DFT results

PBEsol predicts that Al1 Nb1 O4 (space group F4̄3m) has a minimum optical phonon frequency ω_min at the Γ point (imaginary modes negative) of 50.95 cm^-1, a one-third of the trace of the high-frequency dielectric tensor of 2.318, a n_avg (long-wavelength limit, mean over directions) of 1.523 and a n_e − n_o of 0.000.
PET-MAD-S 1.6+D3(BJ) (machine-learned potential) predicts that C₆H₉FO₄ (space group P2₁2₁2₁) (6 GPa) has a minimum optical phonon frequency ω_min at the Γ point (imaginary modes negative) of 59.88 cm^-1.
PBEsol predicts that N1 P3 Pt2 (space group P2₁) (uniaxial strain ε = -3% along [010]) has a minimum optical phonon frequency ω_min at the Γ point (imaginary modes negative) of 115.8 cm^-1.
HSE06 predicts that Mn2FeAl (space group P4/mmm) (on the lattice of Mn2FeGa) (remark: doubtful: it relaxed to a cell whose proportions differ from the given one's by over 8%) has a minimum optical phonon frequency ω_min at the Γ point (imaginary modes negative) of 182.2 cm^-1.
LDA predicts that Al2 S1 Se3 Sn2 (space group Fmm2) has a minimum optical phonon frequency ω_min at the Γ point (imaginary modes negative) of 54.85 cm^-1.
PBEsol predicts that Al2 B2 Ca1 O7 (space group R32) (8 GPa) has a minimum optical phonon frequency ω_min at the Γ point (imaginary modes negative) of -86.42 cm^-1, a one-third of the trace of the high-frequency dielectric tensor of 2.564, a n_avg (long-wavelength limit, mean over directions) of 1.601 and a n_e − n_o of -0.079.
PBEsol gives CsAg2RhF6 (space group R-3) (+1.6% uniaxial strain along [11-20]) a minimum optical phonon frequency ω_min at the Γ point (imaginary modes negative) of 40.67 cm^-1, a one-third of the trace of the high-frequency dielectric tensor of 3.294 and a n_avg (long-wavelength limit, mean over directions) of 1.815.
MACE-MPA-0 (machine-learned potential) predicts that Au1 Cu1 Zr4 (space group Cmmm) has a minimum optical phonon frequency ω_min at the Γ point (imaginary modes negative) of 41.42 cm^-1.
PBEsol predicts that C3 Sc2 Ti4 (space group C2/m) (at the lattice parameters of Zr₄Sc₂C₃) has a minimum optical phonon frequency ω_min at the Γ point (imaginary modes negative) of 158.4 cm^-1.
r2SCAN gives As1 Ga2 In1 Sb2 (space group P3m1) (-4.5% equibiaxial strain in (101̄0)) a minimum optical phonon frequency ω_min at the Γ point (imaginary modes negative) of 29.03 cm^-1.
r2SCAN gives ordered Ga₀.₂₅In₀.₇₅P (space group Pmn2₁) a minimum optical phonon frequency ω_min at the Γ point (imaginary modes negative) of 55.64 cm^-1.
PBEsol gives In1 Mg2 Y3 (space group P3̄m1) a minimum optical phonon frequency ω_min at the Γ point (imaginary modes negative) of 74.68 cm^-1, an ab-plane electron-phonon resistivity at room temperature of 55.30 uOhm cm, an e-ph resistivity at room temperature (I ∥ c) of 59.14 uOhm cm, an electron-phonon coupling strength λ of 0.306 and an electronic mean free path at room temperature of 3.804 nm.
PBEsol gives ZnCdSn2P3As (space group P1) (+2% biaxial strain in the (001) plane, other dimensions held) a minimum optical phonon frequency ω_min at the Γ point (imaginary modes negative) of 64.15 cm^-1.
r2SCAN gives Ta3Pd2 (space group I4/mmm) (+2% biaxial strain in the (001) plane, other dimensions held) a minimum optical phonon frequency ω_min at the Γ point (imaginary modes negative) of 92.40 cm^-1.
LDA gives Co1 N1 (space group F4̄3m) (uniaxial strain ε = -3% along [110]) a minimum optical phonon frequency ω_min at the Γ point (imaginary modes negative) of 656.0 cm^-1.
MACE-MPA-0 (machine-learned potential) predicts that Heusler FeCo₂Ge (space group Fm3̄m) (uniaxial strain ε = +1.6% along [111]) has a minimum optical phonon frequency ω_min at the Γ point (imaginary modes negative) of 177.4 cm^-1.